First-principles data

According to DFT-LDA, CsLiTeBr<sub>4</sub>Cl<sub>2</sub> (C2, No. 5) has a unit-cell volume (18 atoms) of 600.4 Å³ and a volume per atom of 33.35 Å³. According to MS2, ScInN<sub>2</sub> (P4/mmm, No. 123) has a unit-cell volume of 48.22 Å³, a number of formula units Z of 1 and a volume per atom of 12.06 Å³. According to r2SCAN meta-GGA, Sn<sub>4</sub>(C<sub>2</sub>O<sub>4</sub>)(PO<sub>4</sub>)<sub>2</sub> (P2<sub>1</sub>/c, No. 14) has a unit-cell volume (Z = 2) of 619.6 Å³. According to r2SCAN meta-GGA, Mg2HgCdSe4 (P3) has a unit-cell volume of 665.5 Å³ and a number of formula units Z of 3. According to OFR2, MoPt2Ni (P4/mmm) has a unit-cell volume of 55.64 Å³, a number of formula units Z of 1 and a volume per atom of 13.91 Å³. According to r2SCAN meta-GGA, Zn<sub>2</sub>AlCr<sub>3</sub>S<sub>8</sub> (R-3m, No. 166) has a unit-cell volume (hexagonal axes, 42 atoms) of 751.0 Å³. According to r2SCAN meta-GGA, Au<sub>5</sub>Sb<sub>7</sub> (P-3m1, No. 164) has a unit-cell volume (12 atoms) of 298.0 Å³. At the r2SCAN meta-GGA level, Y3Mg2Zn (P4/mmm) shows a unit-cell volume (Z = 1) of 155.7 Å³.